Simulation summary

compound & symmetry & functional & volume of the conventional unit cell [Å³] & number of atoms in the cell & volume per atom [Å³] \\
\hline
PbS & Cmcm & rev-vdW-DF2 & 208.8 & 8 & 26.10 \\